DFT results

- Zr2Cr30P19 (space group P-6): DFT (r2SCAN) ΔE_hull 36 meV atom⁻¹, E_coh 4.02 eV/atom, total density of states (TDOS) at E_F 0.48 per eV per atom, bare Sommerfeld coefficient 57.6 mJ/(mol K²), density ρ 5.91 g/cm3